Compound & Space group & Case & Functional & Seebeck coefficient calculated with AMSET at 900 K and a hole concentration of 10¹⁹ cm⁻³ [μV/K] & Peak thermoelectric power factor (PF) for holes calculated with AMSET at 900 K [μW/(cm K²)] & Doping-optimised p-type AMSET power factor along the most favourable axis at 900 K [μW/(cm K²)] & p-type power factor anisotropy at 900 K (AMSET, best-axis peak over worst-axis value at the same doping) & p-type zT_max at 900 K for an assumed κ$_{lat}$ \\
\hline
AlInSb$_{2}$ & I-42d, tetragonal & temperature: 900, bands: hse06, carriers: holes, doping: 19 & AMSET without the carriers' screening of phonons (r2SCAN's bands fitted to HSE06's, with spin-orbit coupling) & 390 & 39.4 & 39.6 & 1.0 & 1.60 \\
Al$_{2}$Ba$_{3}$Sb$_{4}$ & C2/c, monoclinic & temperature: 900, bands: hse06, carriers: holes, doping: 19 & AMSET without the carriers' screening of phonons (r2SCAN's bands fitted to HSE06's, with spin-orbit coupling) & 332 & 4.0 & 7.1 & 3.3 & 0.30 \\